Computed values

With r2SCAN, we obtain for ScCo2B2 (I4/mmm) a mean Bader charge (Sc) of 1.67 e, a mean Bader charge (Co) of -0.23 e and a mean Bader charge (B) of -0.60 e.

Calculations on holes in AgTaTeO6 (P-31c) with r²SCAN + spin-orbit coupling (remark: The undoped crystal's own electrons and holes change the coefficient by 10 μV/K or more up to 10¹⁹ per cm³ at 900 K, and the second set's often at heavier doping and lower temperature too. Those values, of which some even have their sign reversed, hang on the gap, and on giving electrons and holes the same relaxation time. r2SCAN usually makes a gap too narrow. HSE06 gives these bands a gap of 2.26 eV) yield a highest power factor over relaxation time (300 K) of 17 ×10¹⁰ W/(m K² s) and a highest power factor over relaxation time (600 K) of 24 ×10¹⁰ W/(m K² s).

Calculations on CrZrNbO6 (P42nm) with HSE06 yield a theoretical least direct gap of 3.81 eV.

With r2SCAN, we obtain for PO2F (P212121) (remark: signs depend on the cell's orientation) a second-harmonic coefficient (d14) of -0.07 pm/V.

Calculations on Mg4Au3Sn (R-3m) with r2SCAN yield a width of hyperbolic range of 0.00 eV and a mean interband ε2 from 800 to 2500 nm of 53.

With r²SCAN+SOC, we obtain for RuRhPtAl3 (Amm2) (remark: doubtful: it includes the strain energy of another functional's geometry) an energy of formation of -1.04 eV/atom.

Calculations on Sc4Ta2Ge3C3 (C2/c) with r2SCAN yield a volume of 15.6 Å³/atom.

Calculations on Ti5Ru6Al (Immm) with r2SCAN yield an elastic constant (C44) of 98.2 GPa, an elastic constant (C55) of 155 GPa and an elastic constant (C66) of 98.2 GPa.

With PBEsol, we obtain for the (110) facet of Ti2NbSb (P4/mmm) a work function of 4.30 eV.

With r2SCAN, we obtain for LuOs2Si2 (I4/mmm) an absorption of a small sphere in water (400 to 700 nm) of 19 μm²/μm³ and an absorption of a small sphere in water (700 to 1350 nm) of 7.7 μm²/μm³.

Calculations on SrIr2B2 (Fddd) with r²SCAN + spin-orbit coupling (remark: The undoped crystal's own electrons and holes change the coefficient by 10 μV/K or more up to 10²¹ per cm³ at 300 K, up to 10²¹ at 600 K and up to 10²¹ at 900 K, and the second set's often at heavier doping and lower temperature too. Those values hang on the overlap, and on giving electrons and holes the same relaxation time. r2SCAN can close a real gap. HSE06 gives these bands no gap) yield a undoped Seebeck coefficient (a, 300 K) of -11 μV/K, a undoped Seebeck coefficient (a, 600 K) of -22 μV/K, a undoped Seebeck coefficient (a, 900 K) of -36 μV/K, a undoped Seebeck coefficient (b, 300 K) of 19 μV/K, a undoped Seebeck coefficient (b, 600 K) of 36 μV/K and a undoped Seebeck coefficient (b, 900 K) of 45 μV/K.

With r2SCAN, we obtain for the (110) surface of TaRe2 (I4/mmm) a surface energy of 3.00 J/m2.

With HSE06+D3, we obtain for HfSi (F-43m) a static permittivity of 23.8.

Calculations on a chemically disordered alloy of Cd0.25Mg0.75Se (P63mc) with HSE06 yield a theoretical band gap of 3.04 eV.

With HSE06, we obtain for NaAlSi3O8 (P-1) a theoretical band gap of 6.87 eV.

With HSE06, we obtain for Al incorporated on the Mg sublattice (AlMg) in MgHg3Te4 (P-43m) a transition level above valence band (+1/0) of 0.77 eV and a transition level below conduction band (+1/0) of 0.00 eV.

Calculations on Fr3VOF5 (I4mm) with r²SCAN+U yield a mean Bader basin volume (Fr) of 39.0 Å³, a mean Bader basin volume (V) of 6.9 Å³, a mean Bader basin volume (O) of 17.5 Å³ and a mean Bader basin volume (F) of 15.8 Å³.

With r²SCAN+U, we obtain for Ca4MnO5 (I4/m) a hole mass (in the ab plane) of 35 m_e.

Calculations on W3C2 (Amm2) with r2SCAN yield a density of 16.51 g/cm³, an energy above competing phases of 65 meV/atom, a cohesive energy of 7.90 eV/atom and a states at Fermi level of 0.20 per eV per atom.

With r²SCAN+U+rVV10, we obtain for BaFeCl4 (I4122) a theoretical least direct gap of 3.01 eV.

With HSE06, we obtain for MgB2S4 (P21/c) a theoretical least direct gap of 4.05 eV and a theoretical band gap with spin-orbit coupling of 4.03 eV.

Calculations on As at infinite dilution in B2 CoAl (Pm-3m) with r2SCAN (remark: it replaces Al; with a chemical potential of -1.07 eV for the replaced atom) yield a heat of solution from its element of 0.60 eV.

Calculations on AgO (P42/mmc) with r2SCAN yield an energy of formation of -0.15 eV/atom. When AgO (P21/c) is measured, the formation enthalpy is -12.1 kJ/mol, or -0.0627 eV/atom (298 K).

Calculations on Rb5PaSe5 (C2/m) with r²SCAN+rVV10 yield a hole mass (along b) of 3.6 m_e, a hole mass (at 2° from c) of 5.0 m_e and a hole mass (at 2° from the normal to the bc plane) of 14 m_e.